crystal & space group & theory & unit cell volume (6 atoms) [Å³] & volume per atom [Å³] \\
\hline
S$_2$Y & P-1 & r2SCAN+D3(BJ)-ATM & 136.2 & 22.70 \\